Simulation summary

Calculations on ordered In0.5Al0.5P0.5As0.5 in Pmm2 ([001] axis strained uniaxially by -0.75%) with GW (G₀W₀@HSE06) yield a calculated band gap of 1.91 eV.